Formula; Symmetry; Method; Remark; Wavenumber of the strongest Raman band above 50 cm⁻¹ at the HSE06 level [1/cm]; dS/dΩ of the strongest Raman line with ω > 50 cm⁻¹ (HSE06) [10⁻⁹ per cm and steradian]; Total Raman dS/dΩ (HSE06, non-LO modes with ω > 50 cm⁻¹) [10⁻⁹ per cm and steradian]; Area of the dominant Raman line normalised to that of the whole spectrum, from the HSE06 hybrid functional [%]; ω_max(Γ) in HSE06 without LO-TO splitting [1/cm]
Se8S; P1; HSE06+D3; relaxed again to a volume 13% smaller than its try's; 246; 10179.4; 39889.8; 26; 350